Calculated properties

When ScInN2 (space group R-3m) is calculated with LDA, the lowest optical phonon at the zone centre (negative if imaginary) is 105.4 cm⁻¹.
We ran r²SCAN on MgAu₄Sn (space group #216) and found that its lowest optical phonon at the zone centre (negative if imaginary) is -61.44 cm⁻¹.